DFT (LDA) gives zinc-blende magnesium sulfide a conventional cell volume (8 atoms) of 179.9 Å³ and a volume per atom of 22.48 Å³.
DFT-HSE06 gives Ti6Al2N [#164] a conventional cell volume (Z = 1) of 134.5 Å³.
DFT-PBEsol predicts that Na2LiTaS4 [#111] has a conventional cell volume (8 atoms) of 284.9 Å³.
SevenNet-l3i5 (machine-learned potential) gives wurtzite magnesium oxide a conventional cell volume of 48.84 Å³ and a number of formula units Z of 2.
DFT-r2SCAN predicts that SnTiS2Te2 [#44] has a conventional cell volume (24 atoms) of 677.2 Å³.
DFT-HSE06 predicts that Eu2Mg2SiGe [#26] has a conventional cell volume (12 atoms) of 297.0 Å³.
DFT-PBEsol predicts that Fe5Co3Pt2 [P4/mmm] has a conventional cell volume (10 atoms) of 119.9 Å³ and a volume per atom of 11.99 Å³.
r²SCAN+rVV10 gives (S8)3(PBr3) [#160] a conventional cell volume (hexagonal axes, 84 atoms) of 2217 Å³.
DFT-PBE gives Ti3Co3Ge2Si [#174] a conventional cell volume (Z = 1) of 121.9 Å³ and a volume per atom of 13.54 Å³.
DFT-PBE gives AlInGa4Sb6 [#8] a conventional cell volume (Z = 2) of 746.0 Å³.
DFT-PBEsol predicts that BiScO3 [R3c] has a conventional cell volume (hexagonal axes, 30 atoms) of 404.5 Å³ and a volume per atom of 13.48 Å³.
r²SCAN+rVV10 gives CsCu3Te3 [Pm-3n] a conventional cell volume of 381.2 Å³ and a number of atoms in the cell of 14.
DFT-HSE06 gives PbS (lead sulfide) [#194] a conventional cell volume (Z = 2) of 107.7 Å³.
AM05 gives YPd6Si [P4/mmm] a conventional cell volume (Z = 1) of 122.1 Å³.
DFT-HSE06 gives V2CoNi3 [P4/mmm] (remark: doubtful: the cell isn't fully relaxed) a conventional cell volume of 68.56 Å³ and a number of atoms in the cell of 6.
r²SCAN+rVV10 predicts that CdSnSbP [#9] has a conventional cell volume of 471.0 Å³, a number of formula units Z of 4 and a volume per atom of 29.44 Å³.
DFT-PBE gives CoAl5 [#167] a conventional cell volume (hexagonal axes, Z = 6) of 526.3 Å³.
r²SCAN+rVV10 predicts that Aurivillius-phase strontium bismuth niobate [#36] has a conventional cell volume (Z = 4) of 761.0 Å³.
DFT-r2SCAN predicts that LiBa2WO6 [#225] has a conventional cell volume (Z = 4) of 548.4 Å³.
r²SCAN+rVV10 gives Ag3CuS2 [#141] a conventional cell volume of 845.3 Å³ and a number of atoms in the cell of 48.
DFT (LDA) gives CsRb2TlCl4 [#10] a conventional cell volume of 265.6 Å³ and a number of atoms in the cell of 8.
DFT-r2SCAN gives ScS2 [#13] a conventional cell volume of 1598 Å³ and a number of atoms in the cell of 72.
DFT-r2SCAN gives VMo4AlB2 [#140] a conventional cell volume (32 atoms) of 400.0 Å³ and a volume per atom of 12.50 Å³.
rev-vdW-DF2 gives Ge2TeSe4S2 [Cm] a conventional cell volume (18 atoms) of 426.9 Å³.